| Formula | Symmetry | Method | Result |
|---|---|---|---|
| ZrRhPdIn | F-43m | r2SCAN | Zr 4d PDOS per atom integrated over occupied states 2.8; occupied Zr 4d band centre relative to EF -2.91 eV; Rh 4d PDOS per atom integrated over occupied states 8.4; occupied Rh 4d band centre relative to EF -2.60 eV; Pd 4d PDOS per atom integrated over occupied states 9.2; occupied Pd 4d band centre relative to EF -3.73 eV |
| Ga2SnSb | I-42d | r2SCAN+rVV10 | Ga 4s PDOS per atom integrated over occupied states 1.2; occupied Ga 4s band centre relative to EF -6.32 eV; Ga 4p PDOS per atom integrated over occupied states 2.1; occupied Ga 4p band centre relative to EF -3.00 eV; Sn 5s PDOS per atom integrated over occupied states 1.3; occupied Sn 5s band centre relative to EF -7.14 eV |
| Hf3V2Ga3 | #193 | r2SCAN | Ga 4p PDOS per atom integrated over occupied states 2.6; occupied Ga 4p band centre relative to EF -2.34 eV |
| Na3NpSn2Te6 | C2/m | r2SCAN+rVV10 | Np 6d PDOS per atom integrated over occupied states 2.4; Np 5f PDOS per atom integrated over occupied states 4.0; occupied Np 5f band centre relative to EF -1.30 eV; Sn 5s PDOS per atom integrated over occupied states 1.8; occupied Sn 5s band centre relative to EF -5.88 eV; Sn 5p PDOS per atom integrated over occupied states 1.9 |
| C2HN3PbS | #61 | r2SCAN+rVV10 | N 2p PDOS per atom integrated over occupied states 3.5; occupied N 2p band center relative to the valence band maximum -5.12 eV; H 1s PDOS per atom integrated over occupied states 0.7; occupied H 1s band center relative to the valence band maximum -7.88 eV; S 3p PDOS per atom integrated over occupied states 4.4; occupied S 3p band center relative to the valence band maximum -2.66 eV |
| YAg3Sc2Se6 | C2/m | r2SCAN | Ag 4d PDOS per atom integrated over occupied states 9.9; occupied Ag 4d band center relative to the valence band maximum -3.21 eV; Y 4d PDOS per atom integrated over occupied states 1.8; Sc 3d PDOS per atom integrated over occupied states 1.6; Se 4p PDOS per atom integrated over occupied states 4.8; occupied Se 4p band center relative to the valence band maximum -2.66 eV |
| TlPuGeS4 | P-1 | r2SCAN+rVV10 | Ge 4s PDOS per atom integrated over occupied states 1.1; occupied Ge 4s band center relative to the valence band maximum -10.64 eV; Ge 4p PDOS per atom integrated over occupied states 2.2; S 3p PDOS per atom integrated over occupied states 4.5; occupied S 3p band center relative to the valence band maximum -2.89 eV |
| Sc6PtAs2S3 | #12 | r2SCAN | Sc 3d PDOS per atom integrated over occupied states 1.9; occupied Sc 3d band centre relative to EF -3.13 eV; Pt 5d PDOS per atom integrated over occupied states 9.0; occupied Pt 5d band centre relative to EF -3.72 eV; As 4s PDOS per atom integrated over occupied states 1.6; occupied As 4s band centre relative to EF -11.46 eV |
| Ba4SrMn2O9 | #150 | r2SCAN+U | Ba 5p PDOS per atom integrated over occupied states 5.9; occupied Ba 5p band center relative to the valence band maximum -10.69 eV; Mn 3d PDOS per atom integrated over occupied states 4.8; occupied Mn 3d band center relative to the valence band maximum -3.33 eV; O 2p PDOS per atom integrated over occupied states 5.2; occupied O 2p band center relative to the valence band maximum -1.61 eV |
| ZnNi2O3(O2) | #12 | r2SCAN+U | Zn 3d PDOS per atom integrated over occupied states 9.9; occupied Zn 3d band centre relative to EF -5.60 eV; Ni 3d PDOS per atom integrated over occupied states 8.1; occupied Ni 3d band centre relative to EF -3.69 eV; O 2p PDOS per atom integrated over occupied states 4.8; occupied O 2p band centre relative to EF -4.26 eV |
| ScPtZn3 | #11 | r2SCAN | Sc 3d PDOS per atom integrated over occupied states 2.1; occupied Sc 3d band centre relative to EF -2.28 eV; Pt 5d PDOS per atom integrated over occupied states 9.2; occupied Pt 5d band centre relative to EF -3.69 eV; Zn 3d PDOS per atom integrated over occupied states 10; occupied Zn 3d band centre relative to EF -7.79 eV |
| Li4P4O8N4H4·4H2O | P-1 | r2SCAN | P 3p PDOS per atom integrated over occupied states 1.2; occupied P 3p band center relative to the valence band maximum -5.99 eV; O 2p PDOS per atom integrated over occupied states 5.1; occupied O 2p band center relative to the valence band maximum -3.29 eV; N 2p PDOS per atom integrated over occupied states 4.5; occupied N 2p band center relative to the valence band maximum -4.64 eV |
| Cs2PbMnBr6 | #164 | r2SCAN+U+rVV10 | Cs 5p PDOS per atom integrated over occupied states 6.0; occupied Cs 5p band center relative to the valence band maximum -7.22 eV; Pb 6s PDOS per atom integrated over occupied states 2.0; occupied Pb 6s band center relative to the valence band maximum -6.29 eV; Pb 6p PDOS per atom integrated over occupied states 1.5; Mn 3d PDOS per atom integrated over occupied states 5.2 |
| Na4Mn2(P2O7)F6 | P2/c | r2SCAN+U | Mn 3d PDOS per atom integrated over occupied states 4.8; occupied Mn 3d band center relative to the valence band maximum -3.81 eV; P 3p PDOS per atom integrated over occupied states 1.1; occupied P 3p band center relative to the valence band maximum -5.94 eV; O 2p PDOS per atom integrated over occupied states 5.1; occupied O 2p band center relative to the valence band maximum -3.61 eV |
| C15H16BrNO4 | #4 | r2SCAN+rVV10 | C 2p PDOS per atom integrated over occupied states 2.7; occupied C 2p band center relative to the valence band maximum -4.65 eV; H 1s PDOS per atom integrated over occupied states 0.7; occupied H 1s band center relative to the valence band maximum -5.09 eV; O 2p PDOS per atom integrated over occupied states 4.6; occupied O 2p band center relative to the valence band maximum -3.67 eV |
| K2Ni2TeO6 | C2/m | r2SCAN+U | Te 5p PDOS per atom integrated over occupied states 1.2; occupied Te 5p band center relative to the valence band maximum -5.45 eV; O 2p PDOS per atom integrated over occupied states 5.1; occupied O 2p band center relative to the valence band maximum -2.65 eV |
| YCu2GeSi | #107 | r2SCAN | Ge 4p PDOS per atom integrated over occupied states 3.3; occupied Ge 4p band centre relative to EF -3.59 eV; Si 3p PDOS per atom integrated over occupied states 3.2; occupied Si 3p band centre relative to EF -3.75 eV |
| Sc3Pt12Al | #123 | r2SCAN | Sc 3d PDOS per atom integrated over occupied states 1.9; occupied Sc 3d band centre relative to EF -3.11 eV; Pt 5d PDOS per atom integrated over occupied states 9.0; occupied Pt 5d band centre relative to EF -3.45 eV; Al 3p PDOS per atom integrated over occupied states 2.1; occupied Al 3p band centre relative to EF -4.98 eV |
| C7H3KN2O6 | C2/c | r2SCAN+rVV10 | K 3p PDOS per atom integrated over occupied states 6.0; occupied K 3p band center relative to the valence band maximum -11.05 eV; C 2p PDOS per atom integrated over occupied states 2.5; occupied C 2p band center relative to the valence band maximum -4.97 eV; O 2p PDOS per atom integrated over occupied states 4.5; occupied O 2p band center relative to the valence band maximum -3.15 eV |
| CaRh2Ga2B | P4/mmm | r2SCAN | B 2p PDOS per atom integrated over occupied states 2.3; occupied B 2p band centre relative to EF -4.60 eV |
| Mg8NiPt2 | #71 | r2SCAN | Ni 3d PDOS per atom integrated over occupied states 9.1; occupied Ni 3d band centre relative to EF -1.42 eV; Pt 5d PDOS per atom integrated over occupied states 9.5; occupied Pt 5d band centre relative to EF -3.43 eV |
| La2Fe3CoSi4 | #115 | r2SCAN | La 5d PDOS per atom integrated over occupied states 2.4; occupied La 5d band centre relative to EF -2.73 eV; La 4f PDOS per atom integrated over occupied states 0.2; occupied La 4f band centre relative to EF -1.92 eV; Fe 3d PDOS per atom integrated over occupied states 6.8; occupied Fe 3d band centre relative to EF -2.32 eV |
| C32H22F2N6NiS4 | #2 | r2SCAN+rVV10 | H 1s PDOS per atom integrated over occupied states 0.6; occupied H 1s band center relative to the valence band maximum -7.14 eV; S 3p PDOS per atom integrated over occupied states 4.3; occupied S 3p band center relative to the valence band maximum -3.15 eV; F 2p PDOS per atom integrated over occupied states 5.2; occupied F 2p band center relative to the valence band maximum -7.11 eV |
| C7H6O3S | P21/c | r2SCAN+rVV10 | S 3p PDOS per atom integrated over occupied states 3.7; occupied S 3p band center relative to the valence band maximum -3.63 eV |